Simulation summary

LaMgNiSi2 [I-4m2, No. 119] by r²SCAN => hyperbolic window width 0.00 eV, avg. Im ε_inter for λ from 800 to 2500 nm 25
GaPdZr4 [I422, No. 97] by r²SCAN => ε_1 at 633 nm -7.2, imaginary part of the relative permittivity at 633 nm 17
gamma-lithium metaborate by r2SCANh (remark: without LO-TO splitting) => highest optical phonon frequency at Γ 984 cm-1
cubic InAs(110) on cubic CuI(110) by r2SCAN+rVV10 (remark: not checked against measurements) => ΔE_v (InAs relative to CuI) -0.32 eV, ΔE_c (InAs relative to CuI) -1.83 eV
Sr5Ge3 [I4/mcm] by r²SCAN => ρλ along the worst axis 491 ×10⁻¹⁶ Ω m²
AsIn4Se3 [I4/mmm, No. 139] by r2SCAN+rVV10 => ε_1 at 633 nm 2.5, imaginary part of the relative permittivity at 633 nm 3.4
Ca2La4Mn2ON [I4/mmm] by TPSS => N(E) within ~0.2 eV of E_F 1.043 states/eV per atom, spin polarization around the Fermi energy -21.87 %, maximum local spin moment 4.030 Bohr magnetons
Ag2BaGeS4 [P3121, No. 152] by AMSET without the carriers' screening of phonons (r2SCAN's bands fitted to HSE06's, with spin-orbit coupling) => μ_p at 900 K from AMSET 4 cm²/(V s), AMSET-calculated p-type power factor maximized over carrier concentration at 900 K 1.4 μW/(cm K²), thermoelectric power from AMSET for 10¹⁹ holes/cm³ at 900 K 366 μV/K, peak p-type ZT at 900 K with an assumed lattice thermal conductivity 0.12, second-best-axis μ_p at 900 K computed with AMSET 4 cm²/(V s), intrinsic hole–polar-phonon scattering rate at 900 K 475.0 per ps
alpha-magnesium bismuthide, Te substitutional on Bi (Te_{Bi}) by r2SCAN+rVV10 with HSE06 band edges => (+1/0) thermodynamic transition level above the valence band edge 0.24 eV, (+1/0) thermodynamic transition level below the conduction band edge 0.00 eV
Tb(SO4)F·H2O [P21/c, No. 14] by r²SCAN => rms displacement of Tb along the a axis at 298 K 0.083 Å, u_rms(Tb) along b at 298 K 0.072 Å, u_rms,∥c(Tb, 298 K) 0.076 Å, rms displacement of H along the a axis at 298 K 0.189 Å, u_rms(H) along b at 298 K 0.153 Å, u_rms,∥c(H, 298 K) 0.209 Å
Ag2Br4KRb [I222, No. 23] by HSE06 => computed VBM–CBM gap 2.6 eV
cubic GaAs(111)B with an orthorhombic Ag2BaSnSe4(010) overlayer by r2SCAN+rVV10 => work of separation 1.06 J/m^2, shortest distance across the interface 2.37 Å, interface dipole Δ 0.11 eV